Simulation summary

MACE-MPA-0 (machine-learned potential) gives Ti4Mo3Pt (space group No. 47) a unit cell volume of 125.9 Å³, a number of formula units Z of 1 and a volume per atom of 15.74 Å³.
r2SCAN+rVV10 predicts that HgAu2SnSe4 (space group No. 82) has a unit cell volume of 445.1 Å³ and a number of formula units Z of 2.
HSE predicts that Ca3Bi2Te6 (space group No. 166) has a unit cell volume (hexagonal axes, 33 atoms) of 1135 Å³.
r2SCANh predicts that pre-perovskite lead(II) titanate (space group No. 87) has a unit cell volume (40 atoms) of 584.8 Å³.
HSE gives β-cristobalite silicon(IV) oxide (space group No. 227) a unit cell volume of 404.9 Å³ and a number of atoms in the cell of 24.
r²SCAN predicts that Ag2InSn (space group No. 38) has a unit cell volume (8 atoms) of 173.0 Å³ and a volume per atom of 21.63 Å³.
HSE gives LiICl2 (space group No. 166) a unit cell volume (hexagonal axes) of 468.3 Å³ and a number of formula units Z of 3.
r²SCAN predicts that NbSiC2 (space group No. 156) has a unit cell volume of 97.91 Å³, a number of atoms in the cell of 8 and a volume per atom of 12.24 Å³.